Calculations on MoTe₂ (001) (P2₁/m) on Sr₄P₂O (001) (I4/mmm) with r2SCAN+rVV10 (remark: this method failed a lab check: work of separation) yield an ideal work of separation of 0.56 J/m².
Calculations on AgGaTe₂ (103) (I4̄2d) on CuInTe₂ (103) (I4̄2d), lattice match 2 with r2SCAN+rVV10 yield a work of separation W_sep of 1.19 J/m², a minimum distance across the interface of 2.57 Å and an interfacial dipole shift of 0.34 eV.
With r2SCAN+rVV10, we obtain for ZnIn₂Se₄ (100) (I4̄) on BaSrTi₂O₆ (110) (I4mm) [perovskite (100)] an ideal work of separation of 0.305 J/m², a minimum interfacial distance of 3.09 Å and an interface dipole potential step ΔV of 0.997 eV.
With r2SCAN+rVV10, we obtain for CoGa (110) (Pm3̄m) on AgScO₂ (0001) (R3̄m) (remark: this method failed a lab check: work of separation) an ideal work of separation of 1.94 J/m².
Calculations on PtSi (011) (Pnma) on LaB₆ (111) (Pm3̄m) with r2SCAN+rVV10 yield an ideal work of separation of 1.82 J/m², a minimum interfacial distance of 1.99 Å and a contact potential difference Φ(PtSi) − Φ(LaB₆) of 1.12 eV.
With r2SCAN+rVV10, we obtain for GeF₂ (101) (P2₁2₁2₁) on LiNbO₂ (0001) (P6₃/mmc) an ideal work of separation of 1.09 J/m², a minimum interfacial distance of 1.85 Å and an interface dipole potential step ΔV of 1.87 eV.
With r2SCAN+rVV10, we obtain for Pn-3m Ag2O(110) on R3m BaTiO3(11-20) an ideal work of separation of 1.03 J/m², a minimum interfacial distance of 2.19 Å and an interface dipole potential step ΔV of 0.05 eV.
Calculations on P6/mmm YSi2(10-10) on P-4m2 AlInAs2(112) [zincblende (110)], fit 2 with r2SCAN+rVV10 (remark: this method failed a lab check: work of separation) yield an ideal work of separation of 0.884 J/m².
Calculations on FePt (101) (P4/mmm) on Bi (0001) (R3̄m) with r2SCAN+rVV10 yield an ideal work of separation of 1.22 J/m², a minimum interfacial distance of 2.83 Å and a contact potential difference Φ(FePt) − Φ(Bi) of 0.66 eV.
With r2SCAN+rVV10, we obtain for CsPbF₃ (100) (Pm3̄m) on SrSe (100) (Fm3̄m) an ideal work of separation of 0.57 J/m², a minimum interfacial distance of 2.44 Å and an interface dipole potential step ΔV of -1.57 eV.
With r2SCAN+rVV10, we obtain for LaSeF (101̄2) (P6₃/mmc) on Ge (110) (Fd3̄m), lattice match 2 an ideal work of separation of 1.03 J/m², a minimum interfacial distance of 2.16 Å and an interface dipole potential step ΔV of -1.25 eV.
Calculations on Cu (100) (Fm3̄m) on NdScO₃ (101) (Pnma) with r2SCAN+rVV10 (remark: this method failed a lab check: work of separation) yield an ideal work of separation of 1.35 J/m².
Calculations on TaSe₃ (101̄) (P2₁/m) on Cu₂SnTe₃ (010) (Imm2) with r2SCAN+rVV10 yield an ideal work of separation of 0.217 J/m², a minimum interfacial distance of 3.21 Å and a contact potential difference Φ(TaSe₃) − Φ(Cu₂SnTe₃) of 0.701 eV.
Calculations on FeAl₆ (001) (Cmcm) on HoMg (110) (Pm3̄m) with r2SCAN+rVV10 yield an ideal work of separation of 2.55 J/m², a minimum interfacial distance of 2.69 Å and a contact potential difference Φ(FeAl₆) − Φ(HoMg) of 0.18 eV.
With r2SCAN+rVV10, we obtain for NdB₃O₆ (101̄) (C2/c) on Si (100) (Fd3̄m) an ideal work of separation of 0.735 J/m², a minimum interfacial distance of 1.85 Å and an interface dipole potential step ΔV of -0.683 eV.
With r2SCAN+rVV10, we obtain for Fd-3m C(100) on R-3c AlF3(01-12) an ideal work of separation of 0.422 J/m², a minimum interfacial distance of 2.55 Å and an interface dipole potential step ΔV of -0.309 eV.
Calculations on Pa-3 PdSb2(100) on Pnma Ca2GeO4(101) with r2SCAN+rVV10 (remark: this method failed a lab check: work of separation) yield an ideal work of separation of 0.83 J/m².
With r2SCAN+rVV10, we obtain for BaAg₂ (011) (Imma) on Zr₃GeO₈ (101) (I4̄2m) (remark: this method failed a lab check: work of separation) an ideal work of separation of 1.70 J/m².
With r2SCAN+rVV10, we obtain for Mo₂GaC (0001) (P6₃/mmc) on CaMoO₄ (101) (I4₁/a) (remark: this method failed a lab check: work of separation) an ideal work of separation of 1.34 J/m².
Calculations on Mg₂PN₃ (100) (Cmc2₁) on CuAlTe₂ (110) (I4̄2d) with r2SCAN+rVV10 yield an ideal work of separation of 0.66 J/m², a minimum interfacial distance of 1.87 Å and an interface dipole potential step ΔV of -1.85 eV.
With r2SCAN+rVV10, we obtain for Au (111) (Fm3̄m) on ZrMo₂O₈ (201̄) (C2/c) (remark: this method failed a lab check: work of separation) an ideal work of separation of 0.485 J/m².
With r2SCAN+rVV10, we obtain for I41/amd YVO4(100) on R-3c In5Cl9(10-11) an ideal work of separation of 0.303 J/m², a minimum interfacial distance of 2.52 Å and an interface dipole potential step ΔV of -0.779 eV.
Calculations on Ti₂O (0001) (P3̄m1) on C (0001) (P6₃/mmc) with r2SCAN+rVV10 yield an ideal work of separation of 2.19 J/m², a minimum interfacial distance of 2.20 Å and a contact potential difference Φ(Ti₂O) − Φ(C) of 0.386 eV.
With r2SCAN+rVV10, we obtain for a TiN (001) coating on C-terminated tungsten carbide-type WC (0001) an ideal work of separation of 4.24 J/m², an adhesion work (no more than twice the surface energy of the metal) of 3.56 J/m², an equilibrium contact angle of 0 ° and an equilibrium interfacial distance d0 of 1.91 Å.